With PBEsol, we obtain for Cu3CdAs4 [I-42m] (compare: mixture) a GGA-PBEsol atomic volume of 20.76 Å³/atom and a PBEsol formation energy of 0.273 eV/atom.